Computed values

formula; space group; functional; result
TaRhSn; P-62m; r2SCAN meta-GGA; "unit-cell volume 155.0 Å³; number of atoms in the cell 9"
PbAl2; P-3m1; DFT-LDA; "volume of the unit cell 63.41 Å³; number of formula units Z 1"